Calculated properties

Ca2Zr3O8 in C2/m was studied in HSE06, where its total magnetic moment per formula unit equals 0.00 μB.
Within PBEsol, ScInCrF6 in C2 is found to have a net magnetic moment per f.u. of 4.00 μ_B.
Pb16Zn4Ti3GeNb8O48 in Cm was studied in r²SCAN, where its total spin moment equals 0.00 μB/formula unit.
NiAu(CN)4 in Cmcm was studied in r2SCAN+rVV10, where its magnetic moment equals 0.00 μB per formula unit.
Na4B3C21 in Amm2 was studied in r²SCAN, where its total magnetic moment per formula unit equals 0.00 μB.
Within PBE, yavapaiite-type BaMoP2O8 (remark: other calculations of this phase find no net moment) is found to have a magnetic moment of 2.00 μB/formula unit.
Sr3Pt3Zn2 in Cmcm was studied in r²SCAN, where its magnetic moment equals 0.00 μB per formula unit.
NdN in Fm-3m was studied in LDA (remark: other calculations of this phase find no net moment), where its net moment per formula unit equals 2.94 μB.
Ni3Sn in R-3m was studied in r²SCAN (remark: another spin order may be lower), where its total magnetic moment equals 1.51 μB per formula unit.
Within r²SCAN, RbMoF6 in R-3 (remark: another spin order may be lower) is found to have a magnetic moment of 1.00 μB per formula unit.
Within rVV10, V2Pt3Se5Te5 in Cm (remark: another spin order may be lower) is found to have a total spin moment of 2.11 μB per formula unit.
Within r²SCAN, CrB-type ZrAl in Cmcm is found to have a magnetic moment of 0.00 μB per formula unit.